First-principles data

When monoclinic Li$_4$CrSbO$_6$ (C2) is calculated with r²SCAN+U, the energy above the convex hull is 0.0 meV per atom, the theoretical density is 4.50 g/cm3 and the SOC-corrected formation energy is -2.212 eV/atom.

We ran BLYP on Sr3Ag2Zn2Sb4 (P-3m1) and found that its DOS within ~0.4 eV of E$_F$ is 0.075 states/eV per atom.

When monoclinic CuMgCdInSe$_4$ (Pc) is calculated with r²SCAN+rVV10, the calculated band gap is 0.8 eV.

When trigonal SrMg$_2$Bi$_2$ (P$\bar{3}$m1) is calculated with PET-MAD-S 1.6 (machine-learned potential), the lowest zone-centre optic mode frequency (negative when imaginary) is 56.30 cm⁻¹.

We ran DFT (r2SCAN) on tetragonal La$_2$CuAu$_3$Si$_4$ (P$\bar{4}$m2) and found that its optical reflectivity R at 450 nm is 52 %, its optical reflectivity R at 550 nm is 51 %, its optical reflectivity R at 633 nm is 48 % and its optical reflectivity R at 650 nm is 48 %.

When conduction electrons in rhombohedral Sr$_6$ScAl(BO$_3$)$_6$ (R$\bar{3}$) is calculated with r²SCAN+SOC (remark: The electrons are so heavy that they may hop rather than move in bands, which the calculation assumes), the thermopower S with 1e+18 carriers/cm³ at 600 K is -804 uV/K, the thermopower S with 1e+19 carriers/cm³ at 600 K is -606 uV/K, the thermopower S with 1e+20 carriers/cm³ at 600 K is -407 uV/K and the thermopower S with 1e+21 carriers/cm³ at 600 K is -202 uV/K.

When B6C (C2/m) is calculated with DFT (r2SCAN), the net magnetization is 0.0 μB/atom.

When AlNb3O6 (P-1) is calculated with DFT (r2SCAN), the mean atomic volume is 14 A^3/atom.

We ran DFT (r2SCAN) on rhombohedral ZnCr$_3$(SO$_4$)$_6$ (R3) and found that its mean atomic volume is 12 A^3/atom.

When orthorhombic MnRu$_2$Se$_5$ (Cmc2$_1$) is calculated with r²SCAN+rVV10 (remark: the magnetic order is undecided), the max. atomic moment is 4.29 μB, the μ_0M_s is 0.00 T and the E(lowest non-FM order) − E(FM) is -94 meV per magnetic atom.

When monoclinic Ca$_5$Mn$_4$O$_9$ (Cm) is calculated with r²SCAN+U, the average electron effective mass is 0.42 m_0.

When orthorhombic KCaPO$_4$ (Pnma) is calculated with a learned potential, harmonic, on a structure that the potential relaxed and DFT didn't, the lowest zone-center optical phonon frequency (MLIP, imaginary shown as negative) is -84 cm⁻¹, the highest zone-centre mode wavenumber from an ML force field neglecting LO/TO splitting is 1121 cm⁻¹, the lowest phonon frequency at cell-doubling wavevectors from a machine-learning potential (negative if imaginary) is -64 cm⁻¹, the imaginary soft-mode frequency from an ML potential (most negative value, 0 if none) is -84 cm⁻¹ and the upper limit of the phonon spectrum predicted by an ML potential is 1162 cm⁻¹.

When AgCl2 (C2/m) is calculated with r²SCAN+rVV10, the conduction-band density-of-states effective mass is 13 m_0, the effective density of states for electrons at T = 300 K is 1.1e+21 cm^-3, the separation between the lowest conduction band and the next one of the same spin is 0.00 eV, the effective mass of holes is 2.1 m_0, the m*$_{DOS}$,h is 3.4 m_0 and the 300 K effective density of valence-band states N$_V$ is 1.6e+20 cm^-3.

We ran r²SCAN+rVV10 on amorphous Te$_{0.59}$Sb$_{0.22}$Se$_{0.19}$ (remark: a learned potential made the glass) and found that its mass per unit volume is 5.68 g/cm3.

When monoclinic Bi$_3$AsS$_6$ (P2$_1$/m) is calculated with r²SCAN+SOC (remark: The undoped crystal's own electrons and holes change the coefficient by 10 μV/K or more up to 10¹⁸ per cm³ at 600 K and up to 10²⁰ at 900 K, and the second set's often at heavier doping and lower temperature too. Those values, of which some even have their sign reversed, hang on the gap, and on giving electrons and holes the same relaxation time. r2SCAN usually makes a gap too narrow. HSE06 gives these bands a gap of 0.95 eV), the Seebeck coefficient S (undoped, DOS scattering, 600 K) is -515 uV/K and the Seebeck coefficient S (undoped, DOS scattering, 900 K) is -353 uV/K.

We ran r²SCAN+SOC on holes in Mg3NF3 (Pm-3m) and found that its highest power factor normalised by the relaxation time at 300 K is 15 ×10¹⁰ W/(m K² s), its highest power factor normalised by the relaxation time at 600 K is 40 ×10¹⁰ W/(m K² s) and its highest power factor normalised by the relaxation time at 900 K is 58 ×10¹⁰ W/(m K² s).